DFT results

## ScMgSn₃ (Pbcm)
r²SCAN results
energy above hull: 69 meV/atom
cohesive energy: 3.40 eV/atom
states at Fermi level: 0.45 per eV per atom
unenhanced Sommerfeld coefficient: 5.35 mJ/(mol K²)
density: 5.97 g/cm³
formation energy with spin-orbit coupling: -0.293 eV/atom

## NiSn₂Te₂F₂ (P4̄m2)
r²SCAN results
energy above hull: 209 meV/atom
cohesive energy: 3.46 eV/atom
states at Fermi level: 0.47 per eV per atom
unenhanced Sommerfeld coefficient: 7.70 mJ/(mol K²)
density: 6.61 g/cm³
formation energy with spin-orbit coupling: -0.958 eV/atom

## Sc₆RhSb₂ (P6̄2m)
r²SCAN results
energy above hull: 13 meV/atom
cohesive energy: 4.69 eV/atom
states at Fermi level: 0.57 per eV per atom
unenhanced Sommerfeld coefficient: 11.97 mJ/(mol K²)
density: 5.09 g/cm³
formation energy with spin-orbit coupling: -0.830 eV/atom

## Ti₄NbC₃N₂ (R3̄m)
r²SCAN results
energy above hull: 10 meV/atom
cohesive energy: 7.08 eV/atom
states at Fermi level: 0.29 per eV per atom
unenhanced Sommerfeld coefficient: 6.8 mJ/(mol K²)
density: 5.72 g/cm³

## Ba3MnAs3 (Cmce)
r2SCAN+rVV10 results
energy above hull: 65 meV/atom
cohesive energy: 3.94 eV/atom
states at Fermi level: 0.36 per eV per atom
unenhanced Sommerfeld coefficient: 5.88 mJ/(mol K²)
density: 5.06 g/cm³

## Mg₂NiPdGa₄ (Amm2)
r²SCAN results
energy above hull: 9 meV/atom
cohesive energy: 3.35 eV/atom
states at Fermi level: 0.31 per eV per atom
unenhanced Sommerfeld coefficient: 5.76 mJ/(mol K²)
density: 6.35 g/cm³

## ScIr₄B₄ (P4₂/nmc)
r²SCAN results
energy above hull: 91 meV/atom
cohesive energy: 6.86 eV/atom
states at Fermi level: 0.42 per eV per atom
unenhanced Sommerfeld coefficient: 8.91 mJ/(mol K²)
density: 13.65 g/cm³
formation energy with spin-orbit coupling: -0.475 eV/atom

## Sc6SnSe5 (C2/m)
r²SCAN results
energy above hull: 47 meV/atom
cohesive energy: 4.96 eV/atom
states at Fermi level: 0.52 per eV per atom
unenhanced Sommerfeld coefficient: 14.6 mJ/(mol K²)
density: 5.10 g/cm³
formation energy with spin-orbit coupling: -1.617 eV/atom

## Nb₃Cr₈Al (R3m)
r²SCAN results
energy above hull: 195 meV/atom
cohesive energy: 4.12 eV/atom
states at Fermi level: 0.55 per eV per atom
unenhanced Sommerfeld coefficient: 15.6 mJ/(mol K²)
density: 7.42 g/cm³

## Ba₄RhGa₃ (Pmm2)
r²SCAN results
energy above hull: 59 meV/atom
cohesive energy: 3.20 eV/atom
states at Fermi level: 0.76 per eV per atom
unenhanced Sommerfeld coefficient: 14.32 mJ/(mol K²)
density: 5.30 g/cm³

## ordered HfSb₀.₅As₀.₂₅P₀.₂₅ (P3̄m1)
r²SCAN results
energy above hull: 2 meV/atom
cohesive energy: 5.61 eV/atom
states at Fermi level: 0.23 per eV per atom
unenhanced Sommerfeld coefficient: 1.08 mJ/(mol K²)
density: 10.47 g/cm³
formation energy with spin-orbit coupling: -1.012 eV/atom

## BiTaS4 (C2/m)
r2SCAN+rVV10 results
energy above hull: 67 meV/atom
cohesive energy: 4.61 eV/atom
states at Fermi level: 0.06 per eV per atom
unenhanced Sommerfeld coefficient: 0.90 mJ/(mol K²)
density: 6.09 g/cm³
formation energy with spin-orbit coupling: -0.689 eV/atom

## Ga₈Ge (Fmmm)
r²SCAN results
energy above hull: 136 meV/atom
cohesive energy: 2.82 eV/atom
states at Fermi level: 0.39 per eV per atom
unenhanced Sommerfeld coefficient: 8.28 mJ/(mol K²)
density: 6.41 g/cm³

## Pd8CuP2 (C2/m)
r²SCAN results
energy above hull: 26 meV/atom
cohesive energy: 4.33 eV/atom
states at Fermi level: 0.42 per eV per atom
unenhanced Sommerfeld coefficient: 10.9 mJ/(mol K²)
density: 10.09 g/cm³

## Zn6GaAl (P4/mmm)
r²SCAN results
energy above hull: 49 meV/atom
cohesive energy: 1.86 eV/atom
states at Fermi level: 0.27 per eV per atom
unenhanced Sommerfeld coefficient: 5.04 mJ/(mol K²)
density: 6.78 g/cm³

## Y₂WCrSi₂C (Cm)
r²SCAN results
energy above hull: 25 meV/atom
cohesive energy: 5.81 eV/atom
states at Fermi level: 0.27 per eV per atom
unenhanced Sommerfeld coefficient: 4.48 mJ/(mol K²)
density: 6.79 g/cm³
formation energy with spin-orbit coupling: -0.571 eV/atom